Ba2SrRuO6 (I4/m, no. 87) (-1% biaxial strain in the (001) plane) was studied in DFT-PBEsol (remark: not the ground state; without LO-TO splitting), where its ω_max(Γ) equals 736 cm-1.

Within DFT-PBEsol, Sn2Ge2SeSTe2 (Pc) (2 + 2 superlattice) is found to have a ΔEf of -0.26 eV per atom.

Within DFT-r2SCAN, Au6SnBi (Pmm2, no. 25) is found to have an average Bader charge of Au of -0.26 e, an average Bader charge of Sn of 0.78 e and an average Bader charge of Bi of 0.75 e.

Lu2MgCrO6 (P-1) was studied in r²SCAN+U, where its average Bader charge of Lu equals 2.20 e, its average Bader charge of Mg equals 1.75 e, its average Bader charge of Cr equals 2.09 e and its average Bader charge of O equals -1.37 e.

Within r²SCAN with HSE06 band edges, the sulfur vacancy (V_{S}) in BiCdS2Br (C2/m, no. 12) (site 4i at 0.36 0 0.95) (remark: further charges may be stable) is found to have a (+2/0) level relative to the valence band maximum of 1.64 eV and a (+2/0) level's depth below the conduction band minimum of 0.95 eV.

Within DFT-r2SCAN, Na3AlP2 (Ibam, no. 72) (at 300 K) is found to have a lattice thermal conductivity of 1.5 W/(m K), a lattice thermal conductivity without isotope scattering of 1.5 W/(m K), a κ_lat (grain size 100 nm) of 1.3 W/(m K), a thermal diffusivity due to phonons of 0.91 mm²/s, an isochoric heat capacity per unit volume of 1.70 MJ/(m³ K) and an anharmonic phonon linewidth as a percentage of phonon frequency (weighted by heat capacity) of 4.9.

Rb3VBr7 (Cm, no. 8) was studied in DFT-HSE06, where its calculated smallest direct band-gap energy Eg,dir equals 1.53 eV.

ordered Ba0.2Sr0.4Ca0.4 (P4/mbm, no. 127) was studied in DFT-r2SCAN, where its ΔEf equals 0.05 eV per atom.